Simulation summary

Task: estimate the r2SCAN meta-GGA result for a random alloy of GdGa0.875Sc0.125O3 (Pnma).
Answer: mixing energy 3.4 meV/atom, interaction parameter 0.153 eV per shared site, net spin moment 0.00 μB/atom, density 7.93 g/cm³ and volume above Vegard's law 0.1 %

Q: What does r²SCAN+rVV10 give for SnInAuSe3 (Cmcm)?
A: The isochoric specific heat at 298 K is 0.217 J/(g K).